Simulation summary

1. Ba₆Al₁₂O₂₃(O₂) (space group #5): DFT-HSE06 theoretical bandgap energy 5.85 eV
2. TiF₄ (space group #43): r²SCAN+rVV10 theoretical bandgap energy 5.06 eV
3. AsSeBr (space group P21/m): HSE06+D3 theoretical bandgap energy 1.58 eV
4. CsRbMg₃SiAs₄ (space group #3), +3% shear strain between [010] and [100]: DFT-HSE06 theoretical bandgap energy 1.74 eV
5. LiCa₂Mg₂AlN₄ (space group #12): DD-r²SCANH theoretical bandgap energy 3.71 eV
6. C₁₈H₁₂F₄ (space group #2), +2% uniaxial strain along [010]: GLLB-SC theoretical bandgap energy 2.44 eV
7. C₂₀H₁₆Br₂ (space group #2), at 4.5 GPa: r²SCAN+D3(BJ)+SOC theoretical bandgap energy 2.87 eV
8. rhombohedral Sb₂Te₃: HSE06 with spin-orbit coupling theoretical bandgap energy 0.00 eV [measured: band gap 0.3 eV (300 K)]
9. MgGa(BO3)(CO3) (space group R3): DFT-HSE06 theoretical bandgap energy 5.80 eV
10. Cd₂AlNO₂ (space group #36): DFT-HSE06 theoretical bandgap energy 1.95 eV
11. Ga₂SnTe (space group #160): r²SCAN+rVV10 theoretical bandgap energy 0.00 eV
12. Cu3Bi (space group P-3m1): DFT-HSE06 theoretical bandgap energy 0.00 eV